| Compound | Symmetry | System | measured | Method | Molar heat capacity at constant volume at 298 K (harmonic, r²SCAN) [J/(mol K)] |
|---|---|---|---|---|---|
| B2 sodium fluoride (NaF) | - | - | NaF (Fm-3m): heat capacity = 46.8 J/(mol K) (298 K) | r2SCAN, harmonic, at constant volume | 45.4 |
| AgAuO5Zn3 | Cm | - | - | r2SCAN, harmonic, at constant volume | 200 |
| C2Ta2Ti | C2/c | - | - | r2SCAN, harmonic, at constant volume | 93.5 |
| Cs3ScSe3 | C2/m | - | - | r2SCAN, harmonic, at constant volume | 169.4 |
| GeO6SrTe | P312 | - | - | r2SCAN, harmonic, at constant volume | 162.9 |
| Zr6CO2 | P-31m | - | - | r2SCAN, harmonic, at constant volume | 195.3 |
| AgCuIn2Te4 | I-42m | element: Cu | - | r2SCAN+rVV10, harmonic, at constant volume | 193.6 |
| CoNiV6 | Pm-3 | - | - | r2SCAN, harmonic, at constant volume | 180.0 |
| Sc2AsTe | P63/mmc | - | - | r2SCAN, harmonic, at constant volume | 94.0 |
| B4FeGd | Pbam | - | - | r2SCAN, harmonic, at constant volume | 98.4 |
| CoSiSr | P4/nmm | - | - | r2SCAN+rVV10, harmonic, at constant volume | 66.9 |
| ordered InSb0.5As0.5 | P-4m2 | - | - | r2SCAN+rVV10, harmonic, at constant volume | 48.0 |
| Hf2LuN5Zr | Cmcm | - | - | r2SCAN, harmonic, at constant volume | 171.9 |
| ordered In1.5Ga0.5O3 | R-3 | - | - | r2SCAN, harmonic, at constant volume | 98.0 |
| As4Si3 | C2/m | - | - | r2SCAN, harmonic, at constant volume | 151.9 |
| Ni2B | I4/mcm | - | heat capacity = 63.6 J/(mol K) (298 K) | r2SCAN, harmonic, at constant volume | 61.5 |
| HfN5Sc5 | C2/m | element: N | - | r2SCAN, harmonic, at constant volume | 212 |
| Ni2Ga3 | P-3m1 | element: Ni | - | r2SCAN, harmonic, at constant volume | 116.5 |
| Al2CaS6Si | P4/ncc | - | - | r2SCAN, harmonic, at constant volume | 211 |
| Cu4Ga2Zn3 | R-3m | - | - | r2SCAN, harmonic, at constant volume | 214.2 |
| AlAs2O6 | P63 | - | - | r2SCAN, harmonic, at constant volume | 154.8 |
| ReSiTa | P-62m | - | - | r2SCAN+rVV10, harmonic, at constant volume | 66.6 |
| Ag2MgS3SeSi | Cm | - | - | r2SCAN, harmonic, at constant volume | 178.4 |
| Cu5Y3 | Cmcm | - | - | r2SCAN, harmonic, at constant volume | 192.0 |